{"formula": "sulvanite-type TaCu₃S₄", "xc": "hybrid DFT (HSE06)", "net magnetic moment [μB/atom]": 0.00}
{"formula": "MoSeS", "sg": "Cm", "xc": "r2SCAN+rVV10", "net magnetic moment [μB/atom]": 0.00}
{"formula": "In₂PAs", "sg": "I-42d", "xc": "DFT (LDA)", "remark": "doubtful: the gap is so narrow that the bands may be crossed or inverted", "computed band gap [eV]": 0.07}
{"formula": "BeMgB", "sg": "F-43m", "xc": "DFT-PBE", "net magnetic moment [μB/atom]": 0.00}
{"formula": "CoTcCl6", "sg": "C2/c", "xc": "r2SCAN+U", "computed band gap [eV]": 1.80}
{"formula": "CuNd₂KSe₄", "sg": "Cmcm", "xc": "DFT-PBE", "density [g/cm³]": 5.25, "energy above competing phases [meV/atom]": -14}
{"formula": "WB₂Se₂S₂", "sg": "P3m1", "case": "carriers: holes", "xc": "PBEsol, with HSE06's band energies", "hole mobility from full matrix elements, along the best axis [cm²/(V s)]": 910, "hole mobility in the basal plane [cm²/(V s)]": 910, "hole mobility along c, where the crystal is tetragonal, trigonal or hexagonal [cm²/(V s)]": 22, "weighted hole mobility, the mobility times the density-of-states mass to the power 3/2 [cm²/(V s)]": 650, "momentum relaxation time of holes [fs]": 240, "size of the Seebeck coefficient with 10¹⁸ holes per cm³, by that model [μV/K]": 440}
{"formula": "Ag₃AsO₄", "sg": "P-43n", "xc": "DFT (r2SCAN)", "density [g/cm³]": 6.63, "experiment": "density = 6.657 g/cm³ (298 K)"}
{"formula": "PbSr₃Te₄", "sg": "Pm-3m", "xc": "DFT-PBEsol", "mean electronic relative permittivity": 9.208, "long-wavelength refractive index (mean over directions)": 3.034, "birefringence (extraordinary less ordinary index)": 0.000}
{"formula": "Al₂AsP", "sg": "P-4m2", "case": "(3,3) superlattice", "xc": "PW91", "volume [Å³/atom]": 22.1}
{"formula": "Ti₂Eu₂O₇", "sg": "C2/m", "xc": "the free ion's multiplets", "free f ion's effective moment at 300 K [μB]": 3.1}
{"formula": "InHgTi₆", "sg": "Pm-3", "xc": "DFT (r2SCAN)", "volume [Å³/atom]": 17.6}